Crystal & Symmetry & Theory & Remark & Formation energy [eV/atom] \\
\hline
Co2CrO5 & C2/c & r2SCAN+U & - & -1.5 \\
MnPd14Ga & P4/mmm & r2SCAN & - & -0.2 \\
Ca2Au5Si3 & Cmc2_1 & r2SCAN & - & -0.5 \\
CoIr3 & Pm-3m & r2SCAN & - & 0.0 \\
infinite-layer SrCuO2 & - & MS-B86bl & - & -1.6 \\
ordered In0.8Ga0.2Sn & Cmmm & r2SCAN & - & 0.1 \\
Zr2GaP & Cmcm & BEEF-vdW & - & -1.0 \\
In7P3As3Sb & Imm2 & TM & doubtful: it includes the strain energy of another functional's geometry & -0.1 \\